formula  space group  case  theory  remark  result
Ba5Sr4  I4/mmm  neutral point defect Sr_Ba (next to 4 Ba and 4 Sr), 27-atom host supercell  PBEsol  -  density of states within about 0.4 eV of the Fermi level 1.369 states/eV per atom
LaAl  Cmcm  point defect Sn_Al (10-fold site), 1 in every 16 substituted  r2SCAN+SOC  -  density of states within about 0.4 eV of the Fermi level 0.656 states/eV per atom
Ti3VO8  Immm  -  WC  -  density of states within about 0.4 eV of the Fermi level 0.279 states/eV per atom; spin polarisation near the Fermi level 90.29 %; largest spin moment on one atom 0.880 μB
TaPt4Zn3  P4/mmm  -  r2SCAN  -  density of states within about 0.4 eV of the Fermi level 0.319 states/eV per atom
BaNiCu2  R-3m  point defect Pd_Cu, 1 in every 16 substituted  r2SCAN+rVV10  -  density of states within about 0.4 eV of the Fermi level 0.591 states/eV per atom
FeCoNi6  Fm-3m  -  r2SCAN+rVV10  -  density of states within about 0.4 eV of the Fermi level 0.816 states/eV per atom; spin polarisation near the Fermi level -67.67 %; largest spin moment on one atom 3.202 μB
Sr6AgCu  P-31c  Pt substituting for Ag, 1 in 4  r2SCAN+SOC  -  density of states within about 0.4 eV of the Fermi level 0.848 states/eV per atom
VCuPd2  P4/mmm  -  PBEsol  -  density of states within about 0.4 eV of the Fermi level 0.854 states/eV per atom; highest zone-centre vibration of the computed cell 266.1 cm⁻¹
Zr8Co2N  C2/m  +2.4% uniaxial strain along [010], other dimensions held  PBEsol  doubtful: the average over energy may be far from the value at the Fermi level itself, and can even change the other way  density of states within about 0.4 eV of the Fermi level 0.962 states/eV per atom
Ti3Au3Zn3Al2Ga  P-1  P-1 order with 56% unlike pairs  PBEsol  -  density of states within about 0.4 eV of the Fermi level 0.591 states/eV per atom; energy relative to the P-1 order with 67% unlike pairs -1.148 meV/atom
SrAg3Ga2  P6/mmm  -  SCAN+rVV10  -  density of states within about 0.4 eV of the Fermi level 0.405 states/eV per atom
Zr3Se2  I4/mmm  -  r2SCAN+D3(BJ)  -  density of states within about 0.4 eV of the Fermi level 0.459 states/eV per atom
tetragonal molybdenum digermanide  -  point defect Ni_Ge, 1 in every 18 substituted  PBEsol  -  density of states within about 0.4 eV of the Fermi level 0.420 states/eV per atom
Ba6Ni5Se15  R32  -  SCAN+rVV10  -  density of states within about 0.4 eV of the Fermi level 0.570 states/eV per atom
Ti2V10Cr3Mo  Pmmm  -  r2SCAN  -  density of states within about 0.4 eV of the Fermi level 1.410 states/eV per atom; energy of mixing from TiV5Mo2 and TiV5Cr2 in the I4/mmm structure 2.357 meV/atom
MnPd5As  P4/mmm  ↑↑↓  LDA  -  density of states within about 0.4 eV of the Fermi level 0.424 states/eV per atom; spin polarisation near the Fermi level 12.33 %; largest spin moment on one atom 4.040 μB
Sr2PdNi3Ge4  C222  -  v2-sregTM  -  density of states within about 0.4 eV of the Fermi level 0.581 states/eV per atom
Y6SbTe3S2  C2/m  -  r2SCAN  -  density of states within about 0.4 eV of the Fermi level 0.402 states/eV per atom
ZnIn5Te8  C2  neutral Te vacancy (site 4 of 4), 28-atom cell  PBEsol  -  density of states within about 0.4 eV of the Fermi level 0.100 states/eV per atom
SrY2Sn9  P4/mmm  neutral point defect Vac_Sn (site 4 of 4), 24-atom host supercell  BEEF-vdW  -  density of states within about 0.4 eV of the Fermi level 0.488 states/eV per atom
ZrSnPt3Se10  P3m1  -  rMS-RPBEl  -  density of states within about 0.4 eV of the Fermi level 0.146 states/eV per atom
La2Fe17  R-3m  (0001) in-plane biaxial strain of +2%, no out-of-plane cell relaxation  PBEsol  doubtful: the average over energy may be far from the value at the Fermi level itself, and can even change the other way  density of states within about 0.4 eV of the Fermi level 1.331 states/eV per atom
Sc5GeTe5  P-1  point defect Br_Te (site 3 of 3), 1 in every 15 substituted  HSEsol  -  density of states within about 0.4 eV of the Fermi level 0.293 states/eV per atom
Mg12PtIn3  P4/mmm  -  PBEsol  -  density of states within about 0.4 eV of the Fermi level 0.420 states/eV per atom
YHfB4  P-3m1  -  r2SCAN+SOC  -  density of states within about 0.4 eV of the Fermi level 0.214 states/eV per atom
SrAuSi  P3m1  neutral point defect Vac_Au, 54-atom host supercell  HSE06  -  density of states within about 0.4 eV of the Fermi level 0.458 states/eV per atom
Y6BiO12  R-3  S substituting for O (3-fold site), 4.17% S  r2SCAN+SOC  -  density of states within about 0.4 eV of the Fermi level 0.001 states/eV per atom
ZrSn3S7Te  P3m1  -  rev-vdW-DF2  -  density of states within about 0.4 eV of the Fermi level 0.217 states/eV per atom
Cu3CdZn2Te6  P3m1  -  r2SCAN+D4  -  density of states within about 0.4 eV of the Fermi level 0.482 states/eV per atom
TiMo2Co  Imm2  spins parallel  r2SCAN  -  density of states within about 0.4 eV of the Fermi level 0.721 states/eV per atom; spin polarisation near the Fermi level 6.42 %; largest spin moment on one atom 1.584 μB
Zr3TaSe7Te  Cm  -  r2SCAN+D3(BJ)  -  density of states within about 0.4 eV of the Fermi level 0.316 states/eV per atom
Ni2In  Pnma  [001] axis strained uniaxially by +0.5%  r2SCAN  -  density of states within about 0.4 eV of the Fermi level 0.743 states/eV per atom; energy relative to the unstrained cell 0.152 meV/atom; uniaxial stress, positive in tension 0.783 GPa